crystal	space group	system	method	remark	result
Co2MnSi0.5Sn0.5	Fm-3m	random alloy	r²SCAN	-	formation energy -0.3 eV/atom
orthorhombic perovskite BaO3Ti	-	Cl replacing O, at (0.5, 0.24, 0.27) on a 4e lattice site	DD-RSH-CAM	further charges may be stable; By its imaginary polar vibration the perfect crystal would distort at 0 K, and these numbers are for the undistorted form	transition level above valence band (+1/0) 3.50 eV
Ca4O19Ta6	I23	-	r²SCAN	-	volume 14 Å³/atom
CaNiRhSi2	I-4m2	-	r²SCAN	-	absorption of a small sphere in water (400 to 700 nm) 23 μm²/μm³; absorption of a small sphere in water (700 to 1350 nm) 5.7 μm²/μm³
PbTe	P63/mmc	-1.2% (11-20) biaxial strain	MACE-MPA-0 (machine-learned potential)	-	lowest optical phonon at the zone centre (negative if imaginary) 24.32 cm⁻¹
AuZn (110) (Pm-3m) contact to CdSe (110) (F-43m)	-	-	r2SCAN+rVV10 with HSE06 band edges	this method failed a lab check: a barrier's change between two metals on one substrate	electron barrier 0.20 eV; hole barrier 1.19 eV
BaAuNiSn2	P4/nmm	-	GGA-PBEsol	-	formation energy -0.5 eV/atom
As2InSe6	C2/c	-	r²SCAN	-	density 4.13 g/cm³; energy above competing phases 88 meV/atom; cohesive energy 2.77 eV/atom; states at Fermi level 0.00 per eV per atom
Ge2Ni2Sc	I4/mmm	-	N12	-	density of states within about 0.4 eV of the Fermi level 0.687 states/eV per atom
As3Ca2Cu2	Cmcm	-	r²SCAN	-	wavelength (dip in reflectance) 670 nm; reflectance (dip in reflectance) 22 %
WFe5Si	Amm2	-	r²SCAN	-	volume 12 Å³/atom
B6MoW2(3 1 1) slab	Cmcm	-	r²SCAN	-	surface energy 3.3 J/m2
BaGe3	P63/mmc	-	r2SCAN+rVV10	-	elongation of the equilibrium shape 1; flatness of the equilibrium shape 1.35; share of the equilibrium shape on its main form of face 43 %; mean surface energy of the equilibrium shape 0.586 J/m²; formation energy of a 5 nm particle -0.299 eV per atom; sphericity of the equilibrium shape 0.95
GeAsSe glass (atomic ratio Ge:As:Se = 16:11:73)	-	-	r2SCAN+rVV10	a learned potential made the glass	density 4.28 g/cm³
Bi3Ca7N2	I4/mmm	-	r2SCAN+rVV10	-	interband ε2 (3 eV) 6.9; interband ε2 (5 eV) 9.9
Ga6La(2 0 1) slab	P4/nbm	-	the study of adsorption in HSE06 (starting from r2SCAN's structures)	-	adsorption energy of O by HSE06 -0.51 eV
O16ReVW2Zr2	P-1	-	HSE06	-	calculated band gap 3.7 eV
InS	Pnnm	applied [010]–[100] shear of +3.38%	LDA	doubtful: it relaxed to a cell whose proportions differ from the given one's by over 8%	onset of strong absorption (10 per μm) 1.775 eV; reflectance at 589 nm 36.66 %; refractive index at 589 nm 3.988; extinction coefficient at 589 nm 0.551; refractive index at 193 nm 1.786; extinction coefficient at 193 nm 2.198
La4SSe7	P1	-	r2SCAN with spin–orbit coupling	The undoped crystal's own electrons and holes change the coefficient by 10 μV/K or more up to 10¹⁹ per cm³ at 600 K and up to 10¹⁹ at 900 K, and the second set's often at heavier doping and lower temperature too. Those values hang on the gap, and on giving electrons and holes the same relaxation time. r2SCAN usually makes a gap too narrow	undoped conductivity over relaxation time (300 K) 0.0034 ×10¹⁸ per Ω m s; undoped conductivity over relaxation time (600 K) 0.28 ×10¹⁸ per Ω m s; undoped conductivity over relaxation time (900 K) 1.5 ×10¹⁸ per Ω m s
Ba4CoTa10O30	Imm2	-	r2SCAN+U	-	effective density of valence states at 300 K 5.7e+19 per cm³; distance to the next valence band of its spin 0.12 eV; distance to the valence top of the other spin 0.18 eV
C9H16O5Si2	C2/c	-	r2SCAN with spin–orbit coupling	-	r2SCAN gap with the coupling 6.45 eV
P-3m1 BaMg2Sb2(10-11) on I4/mmm Ca4P2O(110)	-	-	r2SCAN+rVV10 with HSE06 band edges	-	valence offset (film less substrate) 0.31 eV; conduction offset (film less substrate) -0.56 eV
ScSnTi2(0 0 1) slab	Cmcm	-	r2SCAN+rVV10	-	work function 3.9 eV
Ca2IrPtSn4	Amm2	-	r²SCAN	-	resistivity times mean free path along worst axis 24.5 ×10⁻¹⁶ Ω m²
Ca2Ni3Si2	Pmma	-	r²SCAN	-	interband ε2 (3 eV) 7.7; interband ε2 (5 eV) 5.6
Bi4O11V2	P21/c	-	r²SCAN	-	nearest neighbours (V–O) 1.66 Å; nearest neighbours (Bi–O) 2.18 Å
Y3Cu4Zn4	Immm	-	r²SCAN	-	resistivity times mean free path along worst axis 17.4 ×10⁻¹⁶ Ω m²
CaGa2P2	P63/mmc	-	HSE06 with spin–orbit coupling	-	undoped Seebeck coefficient with scattering by density of states (600 K) 602 μV/K; undoped Seebeck coefficient with scattering by density of states (900 K) 403 μV/K
FeMo3S4(0 0 1) slab	P-1	Fe termination above S	r²SCAN	-	outer atoms move out from slab middle (Fe) -1.55 Å
Cd5HgO6	C2/m	-	r²SCAN	-	elastic constant (C44) 27.0 GPa; elastic constant (C55) 37.6 GPa; elastic constant (C66) 39.6 GPa; elastic constant (C15) 7.2 GPa; elastic constant (C25) -1.0 GPa; elastic constant (C35) 2.7 GPa
LiPaTiS4	Imma	-	r²SCAN	-	nearest neighbours (Li–S) 2.43 Å; nearest neighbours (Ti–S) 2.53 Å; nearest neighbours (Pa–S) 2.66 Å
In2Pt3(10-10) slab	P63/mmc	half a plane of In termination above 4 Pt	r²SCAN	-	work function 4.8 eV